Computed values

Task: estimate the r2SCAN+U result for NaCu3F6 (Cmmm).
Answer: E above hull 76 meV per atom, density of states at the Fermi energy 0.44 per eV per atom, band value of the electronic specific heat coefficient 10.5 mJ/(mol K²) and density 4.42 g/cm³

Task: estimate the DFT (r2SCAN) result for AgZn4Al2 (R-3m).
Answer: E above hull 121 meV per atom, atomisation energy per atom 2.18 eV atom⁻¹, density of states at the Fermi energy 0.30 per eV per atom, band value of the electronic specific heat coefficient 4.90 mJ/(mol K²) and density 6.30 g/cm³

Q: What does DFT (r2SCAN) give for NiPt₅Zn₆ (No. 10)?
A: The E above hull is 8 meV per atom, the atomisation energy per atom is 4.06 eV atom⁻¹, the density of states at the Fermi energy is 0.23 per eV per atom, the band value of the electronic specific heat coefficient is 6.5 mJ/(mol K²), the density is 14.32 g/cm³ and the formation energy per atom including spin-orbit coupling is -0.538 eV atom⁻¹.

Q: What does DFT (r2SCAN) give for V₃PtBe₈ (No. 156)?
A: The E above hull is 0.0 meV per atom, the atomisation energy per atom is 4.57 eV atom⁻¹, the density of states at the Fermi energy is 0.34 per eV per atom, the band value of the electronic specific heat coefficient is 9.6 mJ/(mol K²), the density is 5.97 g/cm³ and the formation energy per atom including spin-orbit coupling is -0.392 eV atom⁻¹.

Task: estimate the r2SCAN+U result for Sr₃CaFe₄O₁₂ (No. 38).
Answer: E above hull 12 meV per atom, density of states at the Fermi energy 0.12 per eV per atom, band value of the electronic specific heat coefficient 5.4 mJ/(mol K²) and density 5.30 g/cm³

Q: What does r2SCAN+U give for Cu₂MnV₃(PO₄)₆ (No. 1)?
A: The E above hull is 39 meV per atom, the density of states at the Fermi energy is 0.25 per eV per atom, the band value of the electronic specific heat coefficient is 21.6 mJ/(mol K²) and the density is 3.50 g/cm³.

Task: estimate the DFT (r2SCAN) result for Sr2Ir3PdGa4 (P-4m2).
Answer: E above hull 23 meV per atom, atomisation energy per atom 4.72 eV atom⁻¹, density of states at the Fermi energy 0.38 per eV per atom, band value of the electronic specific heat coefficient 9.0 mJ/(mol K²), density 9.87 g/cm³ and formation energy per atom including spin-orbit coupling -0.655 eV atom⁻¹

Task: estimate the DFT (r2SCAN) result for Mg₂Au₆Ga (No. 136).
Answer: E above hull 24 meV per atom, atomisation energy per atom 3.35 eV atom⁻¹, density of states at the Fermi energy 0.22 per eV per atom, band value of the electronic specific heat coefficient 4.68 mJ/(mol K²), density 14.04 g/cm³ and formation energy per atom including spin-orbit coupling -0.374 eV atom⁻¹

Task: estimate the DFT (r2SCAN) result for Y₃Au₄Al₂ (No. 12).
Answer: E above hull 10 meV per atom, atomisation energy per atom 4.58 eV atom⁻¹, density of states at the Fermi energy 0.46 per eV per atom, band value of the electronic specific heat coefficient 9.72 mJ/(mol K²), density 9.67 g/cm³ and formation energy per atom including spin-orbit coupling -0.924 eV atom⁻¹

Task: estimate the DFT (r2SCAN) result for HfTa2Ga2 (P4/mbm).
Answer: E above hull 70 meV per atom, atomisation energy per atom 5.97 eV atom⁻¹, density of states at the Fermi energy 0.52 per eV per atom, band value of the electronic specific heat coefficient 6.05 mJ/(mol K²), density 13.13 g/cm³ and formation energy per atom including spin-orbit coupling -0.380 eV atom⁻¹

Task: estimate the DFT (r2SCAN) result for Hf₂Co₃Pt₃ (No. 47).
Answer: E above hull 60 meV per atom, atomisation energy per atom 6.18 eV atom⁻¹, density of states at the Fermi energy 0.29 per eV per atom, band value of the electronic specific heat coefficient 5.52 mJ/(mol K²), density 16.02 g/cm³ and formation energy per atom including spin-orbit coupling -0.684 eV atom⁻¹

Q: What does DFT (r2SCAN) give for AgTi4Se8 (R-3m)?
A: The E above hull is 36 meV per atom, the atomisation energy per atom is 4.38 eV atom⁻¹, the density of states at the Fermi energy is 0.37 per eV per atom, the band value of the electronic specific heat coefficient is 11.3 mJ/(mol K²) and the density is 5.06 g/cm³.

Task: estimate the r2SCAN+rVV10 result for Ba₂NiPt (No. 160).
Answer: E above hull 88 meV per atom, atomisation energy per atom 4.28 eV atom⁻¹, density of states at the Fermi energy 0.47 per eV per atom, band value of the electronic specific heat coefficient 4.40 mJ/(mol K²), density 6.39 g/cm³ and formation energy per atom including spin-orbit coupling -0.397 eV atom⁻¹

Task: estimate the DFT (r2SCAN) result for LaAg₅ (No. 191).
Answer: E above hull 83 meV per atom, atomisation energy per atom 3.16 eV atom⁻¹, density of states at the Fermi energy 0.45 per eV per atom, band value of the electronic specific heat coefficient 6.30 mJ/(mol K²) and density 8.70 g/cm³

Q: What does DFT (r2SCAN) give for HfZrPd₄Al₂ (No. 187)?
A: The E above hull is 0.0 meV per atom, the atomisation energy per atom is 5.30 eV atom⁻¹, the density of states at the Fermi energy is 0.63 per eV per atom, the band value of the electronic specific heat coefficient is 11.92 mJ/(mol K²), the density is 9.18 g/cm³ and the formation energy per atom including spin-orbit coupling is -0.848 eV atom⁻¹.

Q: What does DFT (r2SCAN) give for Ti₃NiBi (No. 11)?
A: The E above hull is 69 meV per atom, the atomisation energy per atom is 4.45 eV atom⁻¹, the density of states at the Fermi energy is 0.56 per eV per atom, the band value of the electronic specific heat coefficient is 6.65 mJ/(mol K²), the density is 7.60 g/cm³ and the formation energy per atom including spin-orbit coupling is -0.236 eV atom⁻¹.

Task: estimate the DFT (r2SCAN) result for Ca₂FePt₄Ge₃ (No. 115).
Answer: E above hull 32 meV per atom, atomisation energy per atom 5.08 eV atom⁻¹, density of states at the Fermi energy 0.58 per eV per atom, band value of the electronic specific heat coefficient 13.6 mJ/(mol K²), density 10.26 g/cm³ and formation energy per atom including spin-orbit coupling -0.748 eV atom⁻¹

Task: estimate the DFT (r2SCAN) result for Hf3MoRu2 (P4/mmm).
Answer: E above hull 55 meV per atom, atomisation energy per atom 6.78 eV atom⁻¹, density of states at the Fermi energy 0.64 per eV per atom, band value of the electronic specific heat coefficient 9.06 mJ/(mol K²), density 13.36 g/cm³ and formation energy per atom including spin-orbit coupling -0.571 eV atom⁻¹

Task: estimate the DFT (r2SCAN) result for Sr2CaPt9 (R-3m).
Answer: E above hull 32 meV per atom, atomisation energy per atom 5.51 eV atom⁻¹, density of states at the Fermi energy 0.57 per eV per atom, band value of the electronic specific heat coefficient 16.1 mJ/(mol K²), density 14.35 g/cm³ and formation energy per atom including spin-orbit coupling -0.741 eV atom⁻¹

Q: What does DFT (r2SCAN) give for Cu₄AuAl (No. 12)?
A: The E above hull is 13 meV per atom, the atomisation energy per atom is 3.92 eV atom⁻¹, the density of states at the Fermi energy is 0.29 per eV per atom, the band value of the electronic specific heat coefficient is 4.14 mJ/(mol K²), the density is 10.22 g/cm³ and the formation energy per atom including spin-orbit coupling is -0.160 eV atom⁻¹.

Task: estimate the DFT (r2SCAN) result for Fe₆RhPd₁₂ (No. 148).
Answer: E above hull 66 meV per atom, atomisation energy per atom 4.45 eV atom⁻¹, density of states at the Fermi energy 0.65 per eV per atom, band value of the electronic specific heat coefficient 29.3 mJ/(mol K²) and density 10.56 g/cm³

Q: What does DFT (r2SCAN) give for ZrTa₂P (No. 63)?
A: The E above hull is 33 meV per atom, the atomisation energy per atom is 7.07 eV atom⁻¹, the density of states at the Fermi energy is 0.41 per eV per atom, the band value of the electronic specific heat coefficient is 3.84 mJ/(mol K²), the density is 11.51 g/cm³ and the formation energy per atom including spin-orbit coupling is -0.822 eV atom⁻¹.

Q: What does DFT (r2SCAN) give for Ba₅Ga₂Sn₅ (No. 12)?
A: The E above hull is 97 meV per atom, the atomisation energy per atom is 3.34 eV atom⁻¹, the density of states at the Fermi energy is 0.37 per eV per atom, the band value of the electronic specific heat coefficient is 10.4 mJ/(mol K²), the density is 5.42 g/cm³ and the formation energy per atom including spin-orbit coupling is -0.666 eV atom⁻¹.

Task: estimate the r2SCAN+rVV10 result for MgBi2 (P4/nmm).
Answer: E above hull 144 meV per atom, atomisation energy per atom 2.33 eV atom⁻¹, density of states at the Fermi energy 0.28 per eV per atom, band value of the electronic specific heat coefficient 1.95 mJ/(mol K²), density 8.00 g/cm³ and formation energy per atom including spin-orbit coupling -0.013 eV atom⁻¹

Q: What does DFT (r2SCAN) give for La₂Ni₂GeSi (No. 187)?
A: The E above hull is 46 meV per atom, the atomisation energy per atom is 5.02 eV atom⁻¹, the density of states at the Fermi energy is 0.98 per eV per atom, the band value of the electronic specific heat coefficient is 13.86 mJ/(mol K²) and the density is 6.56 g/cm³.

Task: estimate the DFT (r2SCAN) result for BaYMg2Au4 (R-3m).
Answer: E above hull 49 meV per atom, atomisation energy per atom 3.63 eV atom⁻¹, density of states at the Fermi energy 0.49 per eV per atom, band value of the electronic specific heat coefficient 9.12 mJ/(mol K²), density 9.21 g/cm³ and formation energy per atom including spin-orbit coupling -0.738 eV atom⁻¹

Q: What does DFT (r2SCAN) give for DyCuPb (P63/mmc) (remark: 4f levels left out)?
A: The E above hull is 94 meV per atom, the density of states at the Fermi energy is 0.29 per eV per atom, the band value of the electronic specific heat coefficient is 2.07 mJ/(mol K²), the density is 10.73 g/cm³ and the formation energy per atom including spin-orbit coupling is -0.455 eV atom⁻¹.

Q: What does DFT (r2SCAN) give for CrCoRu (P21/m)?
A: The E above hull is 181 meV per atom, the atomisation energy per atom is 4.66 eV atom⁻¹, the density of states at the Fermi energy is 0.80 per eV per atom, the band value of the electronic specific heat coefficient is 5.64 mJ/(mol K²) and the density is 9.43 g/cm³.

Task: estimate the DFT (r2SCAN) result for Sc₄In₂O (No. 139).
Answer: E above hull 54 meV per atom, atomisation energy per atom 4.65 eV atom⁻¹, density of states at the Fermi energy 0.19 per eV per atom, band value of the electronic specific heat coefficient 3.15 mJ/(mol K²) and density 4.93 g/cm³

Q: What does r2SCAN+rVV10 give for Na₈UO₆ (No. 148)?
A: The E above hull is 25 meV per atom, the atomisation energy per atom is 4.12 eV atom⁻¹, the density of states at the Fermi energy is 0.14 per eV per atom, the band value of the electronic specific heat coefficient is 4.8 mJ/(mol K²), the density is 3.38 g/cm³ and the formation energy per atom including spin-orbit coupling is -1.997 eV atom⁻¹.

Q: What does DFT (r2SCAN) give for Cr₂MnGa (No. 44)?
A: The E above hull is 44 meV per atom, the atomisation energy per atom is 3.33 eV atom⁻¹, the density of states at the Fermi energy is 0.48 per eV per atom, the band value of the electronic specific heat coefficient is 4.52 mJ/(mol K²) and the density is 6.76 g/cm³.

Q: What does DFT (r2SCAN) give for FeRh₃Ir₄ (No. 12)?
A: The E above hull is 26 meV per atom, the atomisation energy per atom is 6.24 eV atom⁻¹, the density of states at the Fermi energy is 0.98 per eV per atom, the band value of the electronic specific heat coefficient is 18.48 mJ/(mol K²), the density is 16.99 g/cm³ and the formation energy per atom including spin-orbit coupling is -0.062 eV atom⁻¹.